Calculated properties

We ran r2SCAN+rVV10 on C16H12ClFO3S (space group P-1, triclinic) and found that its electron DOS mass mde is 9.6 m0, its effective density of states for electrons at T = 300 K is 7.5e+20 cm^-3, its energy distance from the lowest conduction band to the next is 0.00 eV, its effective mass of holes is 9.4 m0, its m*_DOS,h is 8.7 m0 and its effective density of states for holes at T = 300 K is 6.4e+20 cm^-3.
We ran r2SCAN+U on Nb3MoP6O24 (space group R3, rhombohedral) and found that its electron DOS mass mde is 8.0 m0, its effective density of states for electrons at T = 300 K is 5.7e+20 cm^-3, its gap to the next-higher conduction band in the same spin channel is 0.00 eV, its energy offset to the CBM of the other spin channel is 0.02 eV, its m*_DOS,h is 19 m0 and its effective density of states for holes at T = 300 K is 2e+21 cm^-3.
When KPbPdF6 (space group Imma) is calculated with r²SCAN, the electron DOS mass mde is 3.8 m0, the effective density of states for electrons at T = 300 K is 1.9e+20 cm^-3, the gap to the next-higher conduction band in the same spin channel is 0.03 eV, the effective mass of holes is 2.2 m0, the m*_DOS,h is 3.2 m0 and the effective density of states for holes at T = 300 K is 1.4e+20 cm^-3.
When HgInGaTe4 (space group I-4) is calculated with r2SCAN+rVV10, the electron DOS mass mde is 0.12 m0, the effective density of states for electrons at T = 300 K is 1e+18 cm^-3, the energy distance from the lowest conduction band to the next is 0.52 eV, the effective mass of holes is 0.48 m0, the m*_DOS,h is 1.1 m0 and the effective density of states for holes at T = 300 K is 3e+19 cm^-3.
We ran r2SCAN+U on CaInCr2O8 (space group I-4m2) and found that its electron DOS mass mde is 2.2 m0, its effective density of states for electrons at T = 300 K is 8.2e+19 cm^-3, its gap to the next-higher conduction band in the same spin channel is 0.11 eV, its effective mass of holes is 10 m0, its m*_DOS,h is 10 m0 and its effective density of states for holes at T = 300 K is 8e+20 cm^-3.
We ran r²SCAN on ZrCaNa2O4 (space group P2/m, monoclinic) and found that its electron DOS mass mde is 1.7 m0, its effective density of states for electrons at T = 300 K is 5.5e+19 cm^-3, its energy distance from the lowest conduction band to the next is 1.05 eV, its effective mass of holes is 1.7 m0, its m*_DOS,h is 2.8 m0 and its effective density of states for holes at T = 300 K is 1.2e+20 cm^-3.
When Ni2SrTeO6 (space group R3, rhombohedral) is calculated with r2SCAN+U, the electron DOS mass mde is 0.39 m0, the effective density of states for electrons at T = 300 K is 6.1e+18 cm^-3, the gap to the next-higher conduction band in the same spin channel is 1.20 eV, the effective mass of holes is 49 m0, the m*_DOS,h is 26 m0 and the effective density of states for holes at T = 300 K is 3.4e+21 cm^-3.
We ran r²SCAN on ordered Ga0.5Al1.5O3 (space group P-1, triclinic) and found that its electron DOS mass mde is 0.38 m0, its effective density of states for electrons at T = 300 K is 5.9e+18 cm^-3, its energy distance from the lowest conduction band to the next is 2.21 eV, its effective mass of holes is 3.4 m0, its m*_DOS,h is 4.2 m0 and its effective density of states for holes at T = 300 K is 2.2e+20 cm^-3.
We ran r2SCAN+U on Ba2VB2O6 (space group C2/m, monoclinic) and found that its electron DOS mass mde is 2.1 m0, its effective density of states for electrons at T = 300 K is 7.6e+19 cm^-3, its gap to the next-higher conduction band in the same spin channel is 0.18 eV, its effective mass of holes is 8.0 m0, its m*_DOS,h is 9.1 m0 and its effective density of states for holes at T = 300 K is 6.9e+20 cm^-3.
We ran r²SCAN on CuKCl2F (space group I4/mcm, tetragonal) and found that its electron DOS mass mde is 7.9 m0, its effective density of states for electrons at T = 300 K is 5.6e+20 cm^-3, its gap to the next-higher conduction band in the same spin channel is 0.00 eV, its effective mass of holes is 1.1 m0, its m*_DOS,h is 1.4 m0 and its effective density of states for holes at T = 300 K is 4e+19 cm^-3.
We ran r²SCAN on CuNa3O2 (space group Ibam, orthorhombic) and found that its electron DOS mass mde is 0.79 m0, its effective density of states for electrons at T = 300 K is 1.8e+19 cm^-3, its energy distance from the lowest conduction band to the next is 1.50 eV, its effective mass of holes is 1.5 m0, its m*_DOS,h is 2.0 m0 and its effective density of states for holes at T = 300 K is 7.3e+19 cm^-3.
We ran r²SCAN on AmPtBa2O6 (space group C2/m, monoclinic) and found that its electron DOS mass mde is 5.0 m0, its effective density of states for electrons at T = 300 K is 2.8e+20 cm^-3, its gap to the next-higher conduction band in the same spin channel is 0.17 eV, its energy offset to the CBM of the other spin channel is 0.08 eV, its effective mass of holes is 5.3 m0 and its m*_DOS,h is 3.4 m0.
We ran r2SCAN+U on KCrF3 (potassium trifluorochromate(II)) (space group P4/mmm, tetragonal) and found that its electron DOS mass mde is 5.2 m0, its effective density of states for electrons at T = 300 K is 3e+20 cm^-3, its gap to the next-higher conduction band in the same spin channel is 0.71 eV, its effective mass of holes is 8.5 m0, its m*_DOS,h is 19 m0 and its effective density of states for holes at T = 300 K is 2e+21 cm^-3.
When Ba3Np2PuO9 (space group C2/m) is calculated with r²SCAN, the electron DOS mass mde is 13 m0, the effective density of states for electrons at T = 300 K is 1.2e+21 cm^-3, the gap to the next-higher conduction band in the same spin channel is 0.35 eV, the effective mass of holes is 14 m0, the m*_DOS,h is 11 m0 and the effective density of states for holes at T = 300 K is 8.6e+20 cm^-3.
When P2TeSe6 (space group R3) is calculated with r2SCAN+rVV10, the electron DOS mass mde is 5.6 m0, the effective density of states for electrons at T = 300 K is 3.4e+20 cm^-3, the energy distance from the lowest conduction band to the next is 0.16 eV, the effective mass of holes is 1.7 m0, the m*_DOS,h is 5.8 m0 and the effective density of states for holes at T = 300 K is 3.5e+20 cm^-3.
We ran r²SCAN on ZnCa3Ge5O14 (space group P321, trigonal) and found that its electron DOS mass mde is 0.40 m0, its effective density of states for electrons at T = 300 K is 6.3e+18 cm^-3, its energy distance from the lowest conduction band to the next is 2.31 eV, its effective mass of holes is 5.7 m0, its m*_DOS,h is 14 m0 and its effective density of states for holes at T = 300 K is 1.3e+21 cm^-3.